Simulation summary

With DFT-LDA, we obtain for InGaNAs(11$\bar{2}$0) in R3m, no. 160 (t$_{film}$ = 3.7 Å) a valence band maximum below the vacuum level of 5.39 eV. Calculations on the (110) surface of AuSc3O6 in P-1 with r2SCAN meta-GGA yield a valence band maximum below the vacuum level of 6.68 eV. Calculations on IrSiSe(100) in P2$_1$/c, no. 14 (outermost layer Se, subsurface Ir, from the bulk band edges) with r2SCAN meta-GGA yield a valence band maximum below the vacuum level of 5.57 eV. Calculations on a neutral vacancy on the H sublattice (site 4 of 4) in a sheet of CuC$_3$NH$_4$I (calculated in a cell of 40 atoms) with r2SCAN meta-GGA yield a valence band maximum below the vacuum level of 4.59 eV. With r2SCAN meta-GGA, we obtain for gamma-Ba$_4$Ta$_2$O$_9$(0001) in P6$_3$/m, no. 176 (outermost layer a half-occupied layer of Ba, subsurface 3 O, from the bulk band edges) a valence band maximum below the vacuum level of 3.57 eV. Calculations on Cs$_2$MoOCl$_5$(100) in I4mm, no. 107 (t$_{film}$ = 14.3 Å) with DFT-LDA yield a valence band maximum below the vacuum level of 5.15 eV. With HSE06 hybrid DFT, we obtain for the (010) surface of Ag2HgGeSe2S2 in Fmm2 (ending in half a plane of Ag over Se, from the bulk band edges) a valence band maximum below the vacuum level of 6.45 eV. With HSE06+D3, we obtain for a freestanding sheet of CaMgSbI (2L, θ = 180°, I atop I) a valence band maximum below the vacuum level of 5.58 eV. Calculations on the (0001) surface of Co3InSnS2 in R-3m (ending in S over Co3Sn, from the bulk band edges) with r2SCAN meta-GGA yield a valence band maximum below the vacuum level of 5.50 eV. With GGA-PBEsol, we obtain for the (11-20) surface of Mg2Cd3S4Se in R3m (8.2 Å film) a valence band maximum below the vacuum level of 6.09 eV. Calculations on a freestanding sheet of BiSb$_5$Se$_6$Te$_3$ in Cm, no. 8 (1 monolayer) with rVV10 yield a valence band maximum below the vacuum level of 5.71 eV. Calculations on Sr$_3$AlN$_3$(10$\bar{1}$) in P2$_1$/c, no. 14 (outermost layer 2 Sr, subsurface SrAl, from the bulk band edges) with r2SCAN meta-GGA yield a valence band maximum below the vacuum level of 1.85 eV. With HSE06 hybrid DFT, we obtain for HgGeSe(010) in Pmn2$_1$, no. 31 (outermost layer Ge, subsurface Se, from the bulk band edges) a valence band maximum below the vacuum level of 4.88 eV.